BaRhRuSn2 (P4/nmm) by SevenNet-l3i5 (machine-learned potential) => cell volume 237.1 Å³, number of atoms in the cell 10